Computed values

Task: estimate the PET-OMat-S (machine-learned potential) result for SrMg3Cd2 intermetallic (space group P6/mmm, No. 191).
Answer: lowest optical phonon at the zone centre (negative if imaginary) 64.77 cm⁻¹

Task: estimate the vdW-DF3-opt1 result for BaPdGa intermetallic (space group P-6m2, No. 187).
Answer: lowest optical phonon at the zone centre (negative if imaginary) 75.74 cm⁻¹

Task: estimate the DFT (LDA) result for AlBSb2 (space group P-4m2, No. 115).
Answer: lowest optical phonon at the zone centre (negative if imaginary) 44.58 cm⁻¹

Q: What does PET-OMat-S (machine-learned potential) give for Ag3Ga intermetallic (space group Pm-3m, No. 221)?
A: The lowest optical phonon at the zone centre (negative if imaginary) is 80.71 cm⁻¹.

Task: estimate the DFT (PBEsol) result for Lu10CuAu intermetallic (space group I4/mmm, No. 139) (ε_[001] = +1.2%, uniaxial).
Answer: lowest optical phonon at the zone centre (negative if imaginary) 43.67 cm⁻¹

Task: estimate the DFT (r2SCAN) result for Mg3Be3Se4Te2 (space group P3m1, No. 156).
Answer: lowest optical phonon at the zone centre (negative if imaginary) 28.80 cm⁻¹

Task: estimate the SevenNet-0+D3(BJ) (machine-learned potential) result for Hf2TiS4Se2 (space group Cm, No. 8).
Answer: lowest optical phonon at the zone centre (negative if imaginary) 55.93 cm⁻¹

Task: estimate the PBEsol+SOC result for the rubidium tin hydride RbSnH (space group P21/m, No. 11).
Answer: lowest optical phonon at the zone centre (negative if imaginary) 59.95 cm⁻¹

Q: What does DFT (LDA) give for In3AlAs3Sb (space group Pm)?
A: The lowest optical phonon at the zone centre (negative if imaginary) is 33.36 cm⁻¹.

Task: estimate the PET-OMat-S (machine-learned potential) result for the hafnium molybdenum nitride HfMoN2 (space group Pmmn, No. 59).
Answer: lowest optical phonon at the zone centre (negative if imaginary) -146.0 cm⁻¹

Q: What does hybrid DFT (HSE06) give for CsNa2Bi (space group Pmmn) (-1.5% uniaxial strain along [010], other dimensions held)?
A: The lowest optical phonon at the zone centre (negative if imaginary) is 37.66 cm⁻¹.

Q: What does DFT (PBEsol) give for H4NF (space group P63mc)?
A: The lowest optical phonon at the zone centre (negative if imaginary) is 58.67 cm⁻¹.

Task: estimate the DFT (PBEsol) result for the barium cadmium lanthanum oxide BaCdLa2O5 (space group Immm, No. 71).
Answer: lowest optical phonon at the zone centre (negative if imaginary) -165.9 cm⁻¹, mean electronic relative permittivity 4.842 and long-wavelength refractive index (mean over directions) 2.200

Q: What does PET-OMat-S (machine-learned potential) give for PbSnSSe (space group R3m) (+1.6% biaxial strain in the (0001) plane)?
A: The lowest optical phonon at the zone centre (negative if imaginary) is -43.68 cm⁻¹.

Q: What does DFT (r2SCAN) give for the palladium tin fluoride PdSnF6 (space group R-3, No. 148) (under biaxial strain of +1.5% in the (0001) plane, other dimensions fixed)?
A: The lowest optical phonon at the zone centre (negative if imaginary) is -33.99 cm⁻¹.

Q: What does DFT (r2SCAN) give for Hg4STe3 (space group P3m1)?
A: The lowest optical phonon at the zone centre (negative if imaginary) is 14.05 cm⁻¹.

Q: What does DFT (PBEsol) give for W3Mo intermetallic (space group Cmmm, No. 65) (same cell size and shape as W3Cr)?
A: The lowest optical phonon at the zone centre (negative if imaginary) is 107.2 cm⁻¹.

Task: estimate the r2SCAN+D3(BJ) result for Zr2SnS2Se4 (space group P3m1) (+2.4% uniaxial strain along [11-20], other dimensions held).
Answer: lowest optical phonon at the zone centre (negative if imaginary) 20.10 cm⁻¹

Q: What does MACE-MPA-0 (machine-learned potential) give for the sodium copper phosphide Na4CuP2 (space group R-3m, No. 166)?
A: The lowest optical phonon at the zone centre (negative if imaginary) is 70.10 cm⁻¹.

Q: What does PET-OMat-S (machine-learned potential) give for CaCo2SiP (space group I4mm, No. 107)?
A: The lowest optical phonon at the zone centre (negative if imaginary) is 207.2 cm⁻¹.

Task: estimate the vdW-DF2 result for KInC2O6 (space group R-3, No. 148).
Answer: lowest optical phonon at the zone centre (negative if imaginary) 112.0 cm⁻¹

Task: estimate the hybrid DFT (HSE06) result for TiMo6 (space group R-3m).
Answer: lowest optical phonon at the zone centre (negative if imaginary) 182.5 cm⁻¹

Q: What does DFT (PBEsol) give for PbBiVO5 (space group P-1) (at 5 GPa)?
A: The lowest optical phonon at the zone centre (negative if imaginary) is 47.60 cm⁻¹, the mean electronic relative permittivity is 5.969 and the long-wavelength refractive index (mean over directions) is 2.443.

Q: What does MACE-MPA-0+D3(BJ) (machine-learned potential) give for Hf2SnS4Se2 (space group P-3m1) (+5.4% shear strain between [0001] and [1-100])?
A: The lowest optical phonon at the zone centre (negative if imaginary) is 10.22 cm⁻¹.